Simulation summary

NbRuMo2 [Imm2] | HSE06 | formation enthalpy -0.04 eV per atom
Nb4GaSnC2 [P-6m2] | r2SCAN | DOS(EF) 0.45 per eV per atom
RaNi2S4 [P21/m] | HSE06 | calculated Eg (direct) 2.18 eV | calculated band gap with SOC 2.01 eV | calculated Eg^dir (with SOC) 2.17 eV
Sr2In7 [P-3m1] | r2SCAN | shortest In–In bond length 3.01 Å | Sr–In nearest-neighbor distance 3.58 Å
CsNaTe [P4/nmm], Tm on Na's site | r2SCAN+rVV10 with HSE06 band edges (remark: further charges may be stable) | number of unpaired spins in the +2 charge state (4f electrons not counted) 0.00 | number of unpaired spins in the +1 charge state (4f electrons not counted) 1
LaAuZnAs2 [P3m1], In substituting for Zn, 1 in 9 | AM05 (remark: doubtful: it includes the strain energy of another functional's geometry) | energy of substitution 0.59 eV
Sr4YTe5 [I4/m] | r2SCAN+rVV10 | modulus of rigidity (G) 25.7 GPa | Young's modulus 64.1 GPa | Poisson's coefficient ν 0.24 | D_calc 5.13 g/cm^3 | bulk modulus of elasticity 41.9 GPa | universal anisotropy index A^U 1.4
SnBiAs2 [R-3m] | r2SCAN+rVV10 | L* value 94 | a* value 0.00 | CIELAB b* -1 | C* 1